Computed values

* NiTaO4 [No. 109]: r2SCAN+U F_vib(50 K) 69 meV/atom, F_vib(100 K) 67 meV/atom, F_vib(200 K) 59 meV/atom, F_vib(298 K) 44 meV/atom, F_vib(600 K) -39 meV/atom, F_vib(1000 K) -204 meV/atom